First-principles data

W3CrO12 [I4mm] by SevenNet-l3i5 (machine-learned potential) → unit cell volume (Z = 2) 449.5 Å³, volume per atom 14.05 Å³
cementite-type Cr₃C by r2SCAN+rVV10 → volume of the unit cell (Z = 4) 151.9 Å³